DFT results

1. Heusler Ni2MnAl: r2SCAN meta-GGA volume of the conventional unit cell 191.7 Å³, number of atoms in the cell 16
2. WNbMo2 (P2/m): DFT (PBE) volume of the conventional unit cell (4 atoms) 65.48 Å³